First-principles data

## TiZnGaAl [Pmmm]
r2SCAN results
critical temperature for superconductivity with Coulomb parameter μ* = 0.10: 0.00 K
critical temperature for superconductivity with Coulomb parameter μ* = 0.16: 0.00 K

## Y4TeS3 [P63/mmc, hexagonal]
r2SCAN results
critical temperature for superconductivity with Coulomb parameter μ* = 0.10: 0.14 K
critical temperature for superconductivity with Coulomb parameter μ* = 0.16: 0.00 K

## TaSiAs [P4/nmm, tetragonal]
PBEsol + spin-orbit coupling results
critical temperature for superconductivity with Coulomb parameter μ* = 0.10: 0.00 K
critical temperature for superconductivity with Coulomb parameter μ* = 0.16: 0.00 K

## Y2Ni3PdGe4 [P-4m2, tetragonal]
r2SCAN results
critical temperature for superconductivity with Coulomb parameter μ* = 0.10: 0.99 K
critical temperature for superconductivity with Coulomb parameter μ* = 0.16: 0.19 K